Simulation summary

| Formula | Space group | Case | Theory | Remark | Mean electron mass [electron masses] |
|---|---|---|---|---|---|
| aluminum niobate (AlNbO₄) | I-4m2, No. 119 | started as I-4m2 | AM05 | doubtful | 0.53 |